Simulation summary

With DFT (r2SCAN), we obtain for trigonal ZrVSb (P-3m1, trigonal) a unit-cell volume (Z = 2) of 116.9 Å³.

With hybrid DFT (HSE06), we obtain for clinopyroxene CaMnSi2O6 a unit-cell volume (Z = 4) of 466.8 Å³.

Calculations on TaPt3 (P21/m) with RPBE yield a unit-cell volume of 258.7 Å³, a number of formula units Z of 4 and a volume per atom of 16.17 Å³.

Calculations on tetragonal Ta2Cu2Si2AsP (P4mm, tetragonal) with DFT (PBEsol) yield a unit-cell volume (8 atoms) of 113.8 Å³.